{"formula": "LuN", "sg": "Fm-3m", "xc": "RPBE", "unit cell volume (Z = 4) [Å³]": 111.3, "volume per atom [Å³]": 13.91}
{"formula": "Cs3Sm3NpS8", "sg": "R-3m", "xc": "r²SCAN+rVV10", "unit cell volume (hexagonal axes, 45 atoms) [Å³]": 1421, "volume per atom [Å³]": 31.58}
{"formula": "rock-salt KCl", "xc": "DFT (PBE)", "unit cell volume [Å³]": 259.6, "number of atoms in the cell": 8}
{"formula": "Mg5Hg3Se16", "sg": "R-3", "xc": "r²SCAN+rVV10", "conventional cell volume (hexagonal axes) [Å³]": 1683, "number of atoms in the cell": 72}